Crystal & Symmetry & Functional & Result \\
\hline
Sb2S3 & P-3m1 & PET-OMat-S+D3(BJ) (machine-learned potential) & cell volume V (5 atoms) 120.6 Å³; volume per atom 24.12 Å³ \\
Cr2AgK3O8 & P-3m1 & PBEsol & cell volume V 217.9 Å³; number of formula units Z 1 \\